At the HSEsol level, Zn2GaPN4 (space group #82) shows a computed minimum direct band gap of 4.562 eV.
At the r2SCAN level, Mo6Ni6C (space group #227) shows a colour parameter L* of 84, a CIELAB b* of 2 and a colour coordinate C* (CIELAB) of 4.
According to r2SCAN+SOC, YVMnSi2 (space group #119) has a MAE density of 0.41 MJ/m³, a magnetocrystalline energy of 0.11 meV per magnetic atom and a spin magnetization of 0.11 T.
At the r2SCAN+rVV10 with HSE06 band edges level, a native cadmium interstitial in MgCd3Te4 (space group #215) (remark: further charges may be stable) shows a donor level (+/0) above Ev of 1.65 eV and a donor level (+/0) below Ec of 0.34 eV.
At the r2SCAN level, Tl2BiF5 (space group #71) shows an n-type DOS effective mass of 2.5 m_e, a conduction-band effective DOS at 300 K of 9.7e+19 per cm³, an energy difference between the first and second conduction bands of 0.20 eV, a hole eff. mass of 1.2 m_e, a hole density-of-states effective mass of 2.4 m_e and a valence-band effective DOS at 300 K of 9.6e+19 per cm³.
According to r2SCAN with HSE06 band edges, Ag on Cd's site in AgCd2GaS4 (space group Pmn21) (in the growth that favours it most) has a ΔHf (EF = E_VBM + Eg/2) of 0.32 eV.
At the r2SCAN+U level, Ba2CoMoO6 (space group #225) (at T = 600 K) shows a frequency below which phonons contribute 50% of κL of 73 1/cm and a frequency below which phonons contribute 90% of κL of 287 1/cm.
According to PBEsol+DMFT, ScMo2Al4 (space group #139) has a largest long-lived d-shell local moment in the paramagnetic state of 0.123 μ_B, an instantaneous d-shell moment (maximum over sites) of 1.741 μ_B and a mass enhancement factor of 1.093.
At the r2SCAN level, Ag2TiIn (space group #225) shows a volume dependence of the magnetic moment, ∂ln m/∂ln V of 2.67 and a bulk modulus of 103 GPa.
According to r2SCAN, Sc5ZrNi6 (space group Cmmm) has a reflectance (λ = 450 nm) of 38 %, a reflectance (λ = 550 nm) of 35 %, a reflectance (λ = 633 nm) of 38 % and a reflectance (λ = 650 nm) of 39 %.
At the r2SCAN level, LaPdGa6 (space group P4/mmm) (remark: metallic, and in good metals electrons carry most of the heat) shows an electronic part of the thermal conductivity at 300 K derived from the electrical resistivity via the W–F law of 31 W m-1 K-1, a Pugh ratio (K/G) of 2.93, a longitudinal sound velocity of 4.18 km/s, a transverse wave speed cT of 2.03 km/s, a mean sound speed of 2.28 km/s, a T_Debye of 254 K and a minimum lattice thermal conductivity κ_min of 0.64 W m-1 K-1.
According to r2SCAN, Hf4Bi2SbP (space group P-3m1) has a ρλ figure of merit along the worst transport axis of 51.4 ×10⁻¹⁶ Ω m².
At the r2SCAN level, Ta4CoP (space group #124) shows an rms displacement of Ta along c at 298 K of 0.059 Å, a r.m.s. amplitude of thermal vibration of Ta transverse to the c-axis at T = 298 K of 0.056 Å, an rms displacement of Co along c at 298 K of 0.050 Å, a r.m.s. amplitude of thermal vibration of Co transverse to the c-axis at T = 298 K of 0.058 Å, an rms displacement of P along c at 298 K of 0.062 Å and a r.m.s. amplitude of thermal vibration of P transverse to the c-axis at T = 298 K of 0.060 Å.
At the PBEsol+DMFT level, Ta3FeRh2 (space group #123) shows a largest long-lived d-shell local moment in the paramagnetic state of 0.551 μ_B, an instantaneous d-shell moment (maximum over sites) of 1.796 μ_B and a mass enhancement factor of 1.276.
At the PBEsol level, Cu2ZnSiSSe3 (space group #8) (remark: doubtful) shows a static dielectric constant ε0 of 11.9.
According to r2SCAN, ScMgIn2 (space group #63) has a Re εr at 633 nm wavelength of -3.7 and an imaginary part of the dielectric function at 633 nm of 24.
According to r2SCAN, Ca2Pt5Be4 (space group #69) has an imaginary part of the dielectric constant due to interband transitions at 0.5 eV of 60, an imaginary part of the dielectric constant due to interband transitions at 0.75 eV of 41, an imaginary part of the dielectric constant due to interband transitions at 1 eV of 43, an imaginary part of the dielectric constant due to interband transitions at 1.25 eV of 42, an imaginary part of the dielectric constant due to interband transitions at 1.5 eV of 33 and an imaginary part of the dielectric constant due to interband transitions at 2 eV of 15.
According to HISS, the (010) surface plane of MoPtPd (space group #44) (thickness t = 9.8 Å) has a density of states within about 0.2 eV of the Fermi energy of 0.507 states/eV per atom.
According to r2SCAN, Sr2Nb5O9 (space group #123) has a Δa/a (%) per 1% ΔV/V of 0.30 and a Δc/c0 in percent at a ΔV/V0 of 1% of 0.41.
At the r2SCAN level, δ-AuSn (space group #194) shows an electron-phonon coupling strength of 0.55, a partial λ of the lowest three phonon branches relative to λ_tot of 53 %, a critical temperature for superconductivity of 0.74 K, an anisotropic superconducting transition temperature of 0.83 K, a Tc^McMillan of 0.85 K and an Allen-Dynes superconducting critical temperature of 0.87 K. Experiment gives it a superconducting temperature of 1.25 K (B8_1).
At the r2SCAN level, SrCu5Au7 (space group #44) shows a shortest Cu–Cu distance of 2.57 Å, a shortest Cu–Au bond length of 2.60 Å and a shortest Sr–Au bond length of 3.07 Å.
According to r2SCAN, the (110) surface of Ta2S3 (space group P21/m) (11.4 Å film) has an average nearest-neighbor distance ⟨dNN⟩ of 2.381 Å, a film thickness t from the outermost nuclear positions of 10.70 Å and a smallest interatomic separation of 2.251 Å.
According to r2SCAN+rVV10, C11H12Au2Cl8N2 (space group #46) has a number of 2p electrons per carbon atom in filled states of 2.8, an occupied C 2p band center relative to the valence band maximum of -4.93 eV, a number of 3p electrons per chlorine atom in filled states of 5.4 and an occupied Cl 3p band center relative to the valence band maximum of -1.38 eV.
At the HSE06 level, an oxygen-site vacancy in BaMg3(CO3)4 (space group #155) (frac. coords [0.01, 0.22, 0.2], Wyckoff symbol 18f) (remark: further charges may be stable) shows a transition level (2+/0) above Ev of 2.71 eV, a transition level (2+/0) below Ec of 4.11 eV, an acceptor level (0/−) above Ev of 5.60 eV and an acceptor level (0/−) below Ec of 1.22 eV.
According to r2SCAN, BaBi2Nb2O9 (space group I4/mmm) has a conduction-band effective mass parallel to the ab plane of 0.31 m_e.
At the r2SCAN+rVV10 level, TeS7Br2 (space group #62) shows an energy above the convex hull of 0.0 meV/atom, a crystal binding energy relative to isolated atoms of 2.81 eV/atom, a calculated density of 3.04 g/cm³ and a ΔHf (incl. SOC) of -0.103 eV/atom.
According to r2SCAN+rVV10, MgHgTe2 (space group I-42d) has a root-mean-square displacement of Mg along one axis at 0 K of 0.064 Å, a root-mean-square displacement of Hg along one axis at 0 K of 0.048 Å and a root-mean-square displacement of Te along one axis at 0 K of 0.044 Å.
At the r2SCAN level, Li8Hg2In (space group #166) shows a density of states at the Fermi energy of 0.36 per eV per atom.
According to r2SCAN, LiLa2VO6 (space group #2) (at T = 600 K) has a κph of 2.3 W m-1 K-1, a lattice thermal conductivity κl in the absence of isotopic disorder of 2.3 W m-1 K-1, a phonon thermal conductivity for a grain size of 100 nm of 2.0 W m-1 K-1, a thermal diffusivity α (lattice only) of 0.83 mm²/s, a volumetric heat capacity at constant volume of 2.74 MJ/(m³ K) and a heat-capacity-weighted relative anharmonic linewidth (% of phonon frequency) of 4.7.
At the r2SCAN+rVV10 level, C6H6Cl2CuN4 (space group #4) shows an n-type DOS effective mass of 25 m_e, a conduction-band effective DOS at 300 K of 3.1e+21 per cm³, an energy separation to the next conduction band of the same spin of 0.00 eV, a hole eff. mass of 14 m_e, a hole density-of-states effective mass of 11 m_e and a valence-band effective DOS at 300 K of 8.8e+20 per cm³.
At the r2SCAN level, Fe3Zn (space group #225) shows a net magnetic moment μ of 1.97 μB/atom.
At the r2SCAN level, BaZn2(PO4)2 (space group #14) shows a Fröhlich coupling constant α for electrons of 3.12, a stabilisation energy of the electron polaron of 150 meV, an electron polaron mass of 0.96 m_e, a Fröhlich electron-phonon coupling parameter for holes of 24.1 and an average LO phonon energy of 46 meV.